First-principles data

trigonal Co6IrGe4 (P3m1, #156) by vdW-DF2 (remark: another spin order may be lower) => magnetic moment 3.93 μB per formula unit
tetragonal SrVCoP2 (I-4m2, #119) by PBEsol => magnetic moment 0.45 μB/formula unit
MnFeF6 (R-3) by BLYP (remark: not the ground state) => net magnetic moment 7.42 μB per formula unit
hexagonal KCd2 (P63/mmc, #194) by r2SCAN => total magnetic moment 0.00 μB per formula unit
orthorhombic Rb2MnS2 (Ibam, #72) by PBE (remark: not the ground state) => total spin moment 5.0 μB per formula unit
hexagonal NaNiO2 (P63/mmc, #194) by r2SCAN (remark: another spin order may be lower) => net moment per formula unit 1.0 μB
tetragonal HfTaSi (P4/nmm, #129) by r2SCAN => magnetic moment 0.00 μB per formula unit
trigonal SrMg2P2 (P-3m1, #164) by PBE => net moment 0.00 μB/formula unit
Cs2I3Br (C2/m) by r2SCAN+rVV10 => net magnetic moment 0.00 μB/formula unit
Cs5Co2O7 (Fmm2) by r2SCAN+U => net moment 0.00 μB/formula unit
orthorhombic CrTiZrN3 (Imm2, #44) by PBEsol (remark: another spin order may be lower) => magnetic moment 2.17 μB per formula unit
spinel CdFe2O4 (Fd-3m, #227) by r2SCAN+U => total magnetic moment 0.00 μB per formula unit
hexagonal LiMgB3C3 (P6322, #182) by r2SCAN+rVV10 => net magnetic moment per formula unit 0.00 μB
orthorhombic CuMo2O6 (Amm2, #38) by r2SCAN+U => total magnetic moment 0.00 μB/formula unit
Bi2RuAlO6 (R-3m) by rSCAN (remark: another spin order may be lower) => magnetic moment 1.0 μB per formula unit
orthorhombic IrNiPd4 (Amm2, #38) by PBEsol (remark: doubtful: two programs disagree under PBEsol; another spin order may be lower) => total spin moment per formula unit 1.94 μB
trigonal LuCuCd2Se4 (P3m1, #156) by r2SCAN+rVV10 => magnetic moment per formula unit 0.00 μB
orthorhombic PtCo5Al6 (Cmmm, #65) by HISS => magnetic moment 5.19 μB per formula unit
tetragonal YB2C2 (P4/mbm, #127) by r2SCAN => net moment 0.00 μB per formula unit
hexagonal ThIrSb (P-62m, #189) by r2SCAN => net magnetic moment 0.00 μB/formula unit
TiOCl (Pmmn) by PBE => total magnetic moment 0.00 μB/formula unit
orthorhombic K2CuP (Cmcm, #63) by PBE => magnetic moment 0.00 μB/formula unit
orthorhombic Mn5Ga (Cmmm, #65) by TM (remark: other calculations of this phase find no net moment) => magnetic moment 3.61 μB per formula unit
tetragonal V2NbFe (P4/mmm, #123) by LDA => magnetic moment 0.3 μB per formula unit